Computed values

Calculations on osmium-189 Mössbauer spectra of Th2OsZn (space group P21/m, no. 11) with r2SCAN meta-GGA yield an Os IS (vs. 189Ir source) of -2.05 mm/s. With r2SCAN meta-GGA, we obtain for the 189Os Mössbauer spectrum of CuOsF7 (space group Imma) an Os IS (vs. 189Ir source) of 0.31 mm/s. With r2SCAN meta-GGA, we obtain for the 189Os Mössbauer spectrum of Cd2Os(CN)6 (space group P-31m) an Os IS (vs. 189Ir source) of -0.14 mm/s. Calculations on the 189Os Mössbauer spectrum of OsTc2O8 (space group P-3m1) with r2SCAN+rVV10 yield an Os IS (vs. 189Ir source) of 1.31 mm/s.